Compound  Space group  Case  Theory  Remark  Result
Hf3TiN2  Amm2  +0.5% biaxial strain in the (001) plane  PBEsol  -  electronic density of states near the Fermi level (within about 0.2 eV) 0.444 states/eV per atom; E$_{strained}$ − E$_{unstrained}$ 1.002 meV atom⁻¹; mean in-plane stress (negative in compression) 2.342 GPa
TiNiPtAl  F$\bar{4}$3m  at 8 GPa  optB88-vdW  -  electronic density of states near the Fermi level (within about 0.2 eV) 0.844 states/eV per atom; Fermi velocity averaged over the Fermi surface 2.913 10⁵ m/s
SrAg$_4$  I4/mmm  -  HSE06  -  electronic density of states near the Fermi level (within about 0.2 eV) 0.309 states/eV per atom
Nb4CuGaC2  P-6m2  -  PBEsol  -  electronic density of states near the Fermi level (within about 0.2 eV) 0.424 states/eV per atom; shear modulus (VRH average) 102.3 GPa; isotropic Young's modulus in the Voigt–Reuss–Hill (VRH) scheme 261.1 GPa; elastic stiffness c11 338.4 GPa; elastic stiffness c12 131.9 GPa; elastic stiffness c13 132.6 GPa
(100) LaYbO$_3$ perovskite surface  -  film 6.0 angstroms in thickness  PBEsol  -  electronic density of states near the Fermi level (within about 0.2 eV) 2.717 states/eV per atom
LaPtSi$_2$  Cmcm  -  r2SCAN  -  electronic density of states near the Fermi level (within about 0.2 eV) 0.437 states/eV per atom
Zr2Co2Ni  Immm  +1.6% biaxial strain in the (001) plane, other dimensions held  TM  -  electronic density of states near the Fermi level (within about 0.2 eV) 1.176 states/eV per atom
ordered In$_{0.25}$Ga$_{0.75}$P$_{0.25}$Sb$_{0.75}$  P3m1  -  r2SCAN+rVV10  -  electronic density of states near the Fermi level (within about 0.2 eV) 0.064 states/eV per atom
Ca$_4$ZnIn  P4/mmm  -  HSE06  -  electronic density of states near the Fermi level (within about 0.2 eV) 0.709 states/eV per atom
TiLiB  Cmcm  -  HSE06  -  electronic density of states near the Fermi level (within about 0.2 eV) 0.403 states/eV per atom
PdPtAgGa  I4/mmm  -2% biaxial strain in the (001) plane  r2SCAN  -  electronic density of states near the Fermi level (within about 0.2 eV) 0.234 states/eV per atom; E$_{strained}$ − E$_{unstrained}$ 6.524 meV atom⁻¹; mean in-plane stress (negative in compression) -3.346 GPa
Zr4InAl  P-6m2  -  r2SCAN+SOC  -  electronic density of states near the Fermi level (within about 0.2 eV) 0.943 states/eV per atom
TaAl$_3$  P4/mmm  -  r2SCAN+rVV10  -  electronic density of states near the Fermi level (within about 0.2 eV) 0.373 states/eV per atom; Fermi velocity averaged over the Fermi surface 6.523 10⁵ m/s
(11$\bar{2}$0) NiCuF$_6$ surface  R$\bar{3}$  film 12.2 angstroms in thickness  r2SCAN  doubtful: the cells may be in different spin or electronic states, so their differences needn't come from the stated change  electronic density of states near the Fermi level (within about 0.2 eV) 0.180 states/eV per atom; spin polarisation near the Fermi level 30.33 %
Au$_3$Cu$_5$  Cmmm  (001)-plane biaxial strain: +2.4%, cell clamped out of plane  HISS+SOC  -  electronic density of states near the Fermi level (within about 0.2 eV) 0.217 states/eV per atom; E$_{strained}$ − E$_{unstrained}$ 13.88 meV atom⁻¹; mean in-plane stress (negative in compression) 6.136 GPa
Ca$_8$Rh  Fm$\bar{3}$m  -  vdW-DF-cx  doubtful  electronic density of states near the Fermi level (within about 0.2 eV) 0.792 states/eV per atom